DFT results

Within DFT (r2SCAN), the Sr-Cu-Sn compound SrCuSn₆ in P4/mmm is found to have an interband ε2 (3 eV) of 13 and an interband ε2 (5 eV) of 4.0.
Within r²SCAN+rVV10, cubic CoSi(100) with a hexagonal Hf₃Al₃C₅(0001) overlayer is found to have a work of separation of 2.97 J/m², a shortest distance across of 2.28 Å and a contact potential of -1.56 eV.